Eu4Sb2O [I4/mmm] was studied in r2SCAN+rVV10, where its incompressibility equals 51 GPa. Within r2SCAN+rVV10, RbCu2Br3 [Cmcm] is found to have an incompressibility of 20 GPa. AgNi₂Y₂ [P4/mbm, No. 127] was studied in r²SCAN, where its incompressibility equals 86 GPa. Within r2SCAN+U+rVV10, CCl₁₈NaW₆ [P1, No. 1] is found to have an incompressibility of 17 GPa. Mo₉TaTi₂ [Immm, No. 71] was studied in PET-OMat-S (machine-learned potential), where its incompressibility equals 222 GPa. Within r²SCAN, Rb2TeCl4I2 [I4/m] is found to have an incompressibility of 10 GPa. FeNi₄Zn₃ [P4/mmm, No. 123] was studied in r²SCAN, where its incompressibility equals 173 GPa. Within r²SCAN, Ir₃Pd₂Ta [P4mm, No. 99] is found to have an incompressibility of 273 GPa. Within r²SCAN, ScZn₃Zr₂ [P4/mmm, No. 123] is found to have an incompressibility of 102 GPa. Ti6NbMoCu4 [Pmmm] (1 + 1 superlattice) was studied in PBEsol, where its incompressibility equals 144 GPa. AuSnY [P6₃mc, No. 186] was studied in r²SCAN, where its incompressibility equals 86 GPa. As₂O₇SrZn [P2₁/c, No. 14] was studied in r²SCAN, where its incompressibility equals 62 GPa. K₄PdPtS₄ [Cm, No. 8] was studied in PBEsol, where its incompressibility equals 37 GPa. Within r²SCAN, Al₂CaO₆Si [P1, No. 1] is found to have an incompressibility of 146 GPa. Ti4AsPN2 [P-6m2] was studied in r²SCAN, where its incompressibility equals 200 GPa. Ge₂IrSr [Cmcm, No. 63] was studied in r²SCAN, where its incompressibility equals 92 GPa. Within r²SCAN, Ni4Au3 [I4/mmm] is found to have an incompressibility of 175 GPa. Within PBEsol, AgPdSn [R3̄m, No. 166] is found to have an incompressibility of 85 GPa. Within r²SCAN, GaGe₂Na₅ [P2₁/m, No. 11] is found to have an incompressibility of 22 GPa. Within r2SCAN+rVV10, CsSc₁₂Si₂Te₁₂ [P2/m, No. 10] is found to have an incompressibility of 57 GPa. Within PBEsol, MoNiTi₂ [P4/mmm, No. 123] is found to have an incompressibility of 175 GPa. Within PBEsol, AlGaInP₃ [Cmc2₁, No. 36] is found to have an incompressibility of 78 GPa. Ba₂F₁₀Mg₂Mn [C2/m, No. 12] was studied in r2SCAN+U, where its incompressibility equals 72 GPa. PPdRh [P4/nmm, No. 129] was studied in r²SCAN, where its incompressibility equals 180 GPa.